{"compound": "Pd2OF2", "space_group": "I41/amd, No. 141", "system": "electron carriers", "method": "r²SCAN with spin–orbit coupling", "remark": "The undoped crystal's own electrons and holes change the coefficient by 10 μV/K or more up to 10¹⁸ per cm³ at 900 K, and the second set's often at heavier doping and lower temperature too. Those values hang on the gap, and on giving electrons and holes the same relaxation time. r2SCAN usually makes a gap too narrow. HSE06 gives these bands a gap of 2.87 eV", "Seebeck coefficient at 300 K (doping 1e+18 per cm³) [μV/K]": -715, "Seebeck coefficient at 300 K (doping 1e+19 per cm³) [μV/K]": -517, "Seebeck coefficient at 300 K (doping 1e+20 per cm³) [μV/K]": -318, "Seebeck coefficient at 300 K (doping 1e+21 per cm³) [μV/K]": -118}
{"compound": "BaMgPt2Si2", "space_group": "P-3m1, No. 164", "method": "r2SCAN meta-GGA", "states at the Fermi level [per eV per atom]": 0.41}